Q: What does r²SCAN+rVV10 give for K<sub>10</sub>O<sub>3</sub>Br<sub>4</sub> in No. 139?
A: The electron effective mass m<sub>n</sub>* (density of states) is 0.41 mₑ, the 300 K effective density of conduction-band states N<sub>C</sub> is 6.7e+18 per cm³, the energy offset of the second conduction band from the first is 0.36 eV, the hole eff. mass is 2.0 mₑ, the density-of-states mass m<sub>d</sub>* for holes is 4.8 mₑ and the valence-band effective DOS at 300 K is 2.7e+20 per cm³.

Task: estimate the r2SCAN meta-GGA result for carborundum (SiC) in No. 156 (at 300 K).
Answer: phonon thermal conductivity 400 W/m·K, κ<sub>L</sub> (isotopically pure) 450 W/m·K, lattice contribution to the thermal conductivity with 100 nm grains 93 W/m·K, phonon thermal diffusivity 190 mm²/s, C<sub>V</sub> per unit volume 2.14 MJ/(m³ K) and heat-capacity-weighted relative anharmonic linewidth (% of phonon frequency) 0.13
Experiment gives SiC (6H, P63mc) a thermal conductivity of 4.89 W/(cm K) (anisotropic).